| Crystal | Symmetry | System | experimental value | Theory | Remark | Result |
|---|---|---|---|---|---|---|
| BSe (boron monoselenide) | R-3m | (0001) biaxial strain, ε∥ = +1.6%, ε⊥ = 0 | - | PBEsol+D3 | doubtful: a control may not isolate what it is meant to, or may not be quite as described | computed Eg 1.38 eV |
| HfO2 (hafnium oxide) | Pbcn | - | - | DFT-r2SCAN | - | maximum acousto-optical figure of merit n⁶p²/(ρv³) for longitudinal sound waves 1.17 10⁻¹⁵ s³/kg; maximum Brillouin figure of merit n⁷p²/(ρv) 39.8 10⁻⁹ m² s/kg; dn_avg/dP 0.62 10⁻³ per GPa; largest stress-optical coefficient 10.53 per TPa |
| B2S3 (boron sulfide) | C2 | start: HSE06 | - | derived from G0W0 from HSE06 | - | one-shot GW bandgap correction ΔEg on top of HSE06 1.61 eV |
| BeTe (beryllium telluride) | F-43m | O_Te | - | r²SCAN with HSE06 band edges | - | no-phonon line energy for electron trapping by the defect in charge state -1 1.51 eV; relaxation energy for electron capture in charge state -1 0.34 eV; mean energy of the phonons coupled to electron capture by a center of charge -1 53 meV; lower bound to the Huang-Rhys S factor for electron capture at a centre in charge state -1 6.4; classical CC-diagram barrier to nonradiative electron trapping by a defect of charge -1 1.03 eV; vertical emission energy for radiative electron capture by the -1 state 1.18 eV |
| N (nitrogen) | P63/mmc | at p = 1.5 GPa | N2 (hcp, P63/mmc) at ambient pressure: a = 4.04, c = 6.6 Å (40 K) | HSE06+D3 | doubtful: two programs disagree under rVV10 | c-axis lattice parameter 7.041 Å; shortest N nearest-neighbour distance 1.102 Å; maximum first-shell N–neighbour separation r_max 1.102 Å; ΔV/V -18.38 % |
| rock-salt barium oxide | Fm-3m | [001], [110] shear strain component = +1.5% | unstrained BaO (NaCl type, Fm-3m): smallest direct gap = 3.98 eV (single crystal, 2 K, direct gap at X point) | MGGAC | - | computed min. direct gap 2.480 eV |
| Mn4FeAl5 | P4/mmm | - | - | PBEsol+DMFT at 600 K with a fixed double counting | - | minimum of the magnetic-ion character at the VBM and at the CBM (DMFT, 0 if gapless or if the gap is set by a wide band) 0.00 % |
| CsPdF6 | R-3m | - | - | DFT-r2SCAN | - | site-projected magnetic moment of Pd 0.37 μ_B; site-projected magnetic moment of F 0.09 μ_B |
| FeIr3 | Pmmm | - | - | r²SCAN + SOC | - | orbital magnetic moment of iron with spins along c 0.111 μ_B |
| Ta2P5 | Pnma | - | - | DFT-HSE06 | - | computed Eg 0.00 eV |
| amorphous SiAsSe (atomic ratio Si:As:Se = 38:29:33) | - | - | - | r²SCAN+rVV10 | a learned potential made the glass | ⟨Z*⟩ of As -0.41 e; ⟨Z*⟩ of Se -1.38 e; ⟨Z*⟩ of Si 1.51 e |
| ZnO/Mg0.125Cd0.125Zn0.75O on GaN(10−10) | - | - | - | HSE06 + SOC | - | barrier height for electrons going from ZnO to Mg0.125Cd0.125Zn0.75O -0.107 eV; computed bandgap of ZnO 2.47 eV; computed bandgap of Mg0.125Cd0.125Zn0.75O 2.41 eV |
| Zr5MnZn4 | P4/mmm | (001)-oriented surface, terminated by Zr over Mn | - | DFT-r2SCAN | - | work function 3.47 eV |
| TbRh3B2 | P6/mmm | - | - | DFT-r2SCAN | - | R at λ = 450 nm 48 %; R at λ = 550 nm 53 %; R at λ = 633 nm 58 %; R at λ = 650 nm 60 % |
| BaWN3 | C2/m | (110)-oriented surface, 14.9-Å-thick slab | - | DFT-HSE06 | - | surface ionisation energy 2.96 eV |
| La3AlS6 | Cmc21 | - | - | r²SCAN and r²SCAN+rVV10 | signs depend on the cell's orientation | Pockels tensor component r33 1.49 pm/V; Pockels tensor component r23 -1.15 pm/V; Pockels tensor component r13 -1.14 pm/V; Pockels tensor component r51 -1.05 pm/V; Pockels tensor component r42 -0.72 pm/V |